{"compound": "CrVO3", "space_group": "R-3", "method": "r2SCAN+U", "volume of the unit cell (hexagonal axes, 30 atoms) [Å³]": 297.9}
{"compound": "Ba₄Cd₂Bi₃As", "space_group": "Cm, monoclinic", "method": "r2SCAN+SOC", "unit cell volume [Å³]": 769.1, "number of formula units Z": 2}
{"compound": "FeNiCu₂", "space_group": "I4̄m2, tetragonal", "method": "DFT (r2SCAN)", "unit cell volume [Å³]": 91.13, "number of atoms in the cell": 8}
{"compound": "2H-aluminum nitride", "method": "PET-OMAD-S+D3(BJ) (machine-learned potential)", "volume of the conventional unit cell [Å³]": 41.11, "number of formula units Z": 2}
{"compound": "CrF3", "space_group": "R-3c", "method": "revTPSS", "volume of the conventional unit cell (hexagonal axes) [Å³]": 295.0, "number of atoms in the cell": 24}
{"compound": "BaSrAsI", "space_group": "P3̄m1, trigonal", "method": "DFT (r2SCAN)", "cell volume (8 atoms) [Å³]": 314.3}
{"compound": "Y₂Co₄AlGe₃", "space_group": "P4̄m2, tetragonal", "method": "DFT (r2SCAN)", "cell volume V (Z = 1) [Å³]": 157.7}
{"compound": "CuZnSe2", "space_group": "P-4m2", "method": "DFT (r2SCAN)", "volume of the conventional unit cell (16 atoms) [Å³]": 342.4, "volume per atom [Å³]": 21.40}
{"compound": "perovskite gadolinium indate", "method": "DFT (r2SCAN)", "volume of the unit cell [Å³]": 264.0, "number of atoms in the cell": 20, "volume per atom [Å³]": 13.20}
{"compound": "TaTi2Mo9", "space_group": "Immm", "method": "hybrid DFT (HSE06)", "cell volume [Å³]": 374.0, "number of formula units Z": 2}
{"compound": "CdSnSTe", "space_group": "I4̄m2, tetragonal", "method": "PET-OMAD-S (machine-learned potential)", "unit-cell volume [Å³]": 404.1, "number of atoms in the cell": 16, "volume per atom [Å³]": 25.26}
{"compound": "InScAl2N4", "space_group": "Pmm2", "method": "PET-OMAD-S (machine-learned potential)", "unit cell volume (8 atoms) [Å³]": 94.56}
{"compound": "Sc₂Ni₄GaSi₃", "space_group": "P4̄m2, tetragonal", "method": "DFT (r2SCAN)", "cell volume V (Z = 1) [Å³]": 139.1}
{"compound": "strontium zirconium selenide", "space_group": "P6₃/mmc, hexagonal", "method": "DFT (r2SCAN)", "unit-cell volume (10 atoms) [Å³]": 279.4}
{"compound": "Ti₂WMoS₁₀", "space_group": "Pmn2₁, orthorhombic", "method": "rev-vdW-DF2", "cell volume V (28 atoms) [Å³]": 526.4}
{"compound": "magnesium orthosilicate", "space_group": "Pnma, orthorhombic", "method": "DFT (r2SCAN)", "unit cell volume (28 atoms) [Å³]": 256.8}
{"compound": "Na₂Pd₂Sn", "space_group": "P3̄m1, trigonal", "method": "DFT (r2SCAN)", "unit-cell volume (20 atoms) [Å³]": 416.0}
{"compound": "Sr₂RuRhSi₂", "space_group": "P4̄m2, tetragonal", "method": "DFT-PBEsol", "volume of the unit cell [Å³]": 134.8, "number of formula units Z": 1}
{"compound": "Pt₃Pb₂S₂", "space_group": "R3̄m, rhombohedral", "method": "DFT (r2SCAN)", "unit cell volume (hexagonal axes, Z = 3) [Å³]": 459.1}
{"compound": "NaCr₄Tc(CO)₂₀(C₂HNF₂)₃(CN)F₂", "space_group": "P1, triclinic", "method": "r2SCAN+rVV10", "cell volume V [Å³]": 906.4, "number of formula units Z": 1, "volume per atom [Å³]": 13.33}
{"compound": "Li5In4", "space_group": "P-3m1", "method": "DFT (r2SCAN)", "unit cell volume (9 atoms) [Å³]": 173.7}
{"compound": "LiYbTe₂", "space_group": "Imma, orthorhombic", "method": "DFT-PBEsol", "cell volume [Å³]": 850.9, "number of formula units Z": 8}
{"compound": "hexagonal-diamond germanium", "method": "DFT-PBEsol", "unit cell volume (4 atoms) [Å³]": 91.29}
{"compound": "Mg₂Cd₂STe₃", "space_group": "Pmm2, orthorhombic", "method": "DFT (r2SCAN)", "volume of the unit cell [Å³]": 252.4, "number of formula units Z": 1}